LiTiSn(PO4)3 (R3c) was studied in r²SCAN, where its energy above the hull (EAH) equals 7 meV/atom, its E_coh equals 5.50 eV atom⁻¹, its calculated density equals 3.37 g/cm³ and its heat of formation with spin-orbit effects included equals -2.510 eV atom⁻¹.
Within r²SCAN, tetragonal KNaLaTaO₅ (No. 129) is found to have a mean on-site interatomic force constant (IFC) for K of 28 N/m, a mean on-site interatomic force constant (IFC) for Na of 71 N/m, a mean on-site interatomic force constant (IFC) for La of 195 N/m, a mean on-site interatomic force constant (IFC) for Ta of 686 N/m and a mean on-site interatomic force constant (IFC) for O of 196 N/m.
F-site O (OF) in rhombohedral SrCaF₄ (No. 166) (6c (0, 0, 0.38)) was studied in r2SCAN with HSE06 band edges, where its ZPL of the conduction-band-to-defect transition (initial charge state 0) equals 4.99 eV, its Franck–Condon shift for electron capture at charge 0 equals 1.82 eV, its mean phonon energy E_ph for capture of an electron by the 0 charge state equals 38 meV, its lower bound on the electron–phonon coupling strength (Huang–Rhys S) for electron capture at defect charge 0 equals 48.5 and its luminescence peak if a centre of charge 0 captures an electron radiatively equals 3.16 eV.
A vacant Cu site (VCu) in monoclinic Cu₂CdGeTe₃S (No. 8) (defect formation energy minimized over growth conditions) was studied in r2SCAN+rVV10 with HSE06 band edges, where its defect formation energy of the 0 charge state for E_F at the valence band edge equals 0.35 eV and its defect formation energy of the -1 charge state for E_F at the valence band edge equals 0.38 eV.